According to r2SCAN meta-GGA, monoclinic Zn5Au4 (C2/m, no. 12) has a nearest-neighbour Au–Zn distance of 2.62 Å. At the r2SCAN meta-GGA level, triclinic W2CuCaO8 (P-1, no. 2) shows a nearest-neighbour W–O distance of 1.75 Å, a nearest-neighbour Cu–O distance of 1.89 Å and a nearest-neighbour Ca–O distance of 2.28 Å. According to r2SCAN+rVV10, triclinic C10H12CoN2O8P2 (P-1, no. 2) has a nearest-neighbour H–O distance of 0.99 Å, a nearest-neighbour H–C distance of 1.08 Å, a nearest-neighbour N–C distance of 1.33 Å, a nearest-neighbour P–O distance of 1.50 Å and a nearest-neighbour Co–O distance of 1.99 Å. According to r2SCAN meta-GGA, orthorhombic NiMo5Ti6 (Cmmm, no. 65) has a nearest-neighbour Ti–Mo distance of 2.67 Å and a nearest-neighbour Ti–Ni distance of 2.68 Å.